DFT results

NiPtCo2 (Pmmm)
functional: SOGGA
remark: doubtful
MAE per atom (> 0 for easy axis): 0.513 meV atom⁻¹
MAE per unit volume (positive for easy-axis anisotropy): 7.073 MJ/m³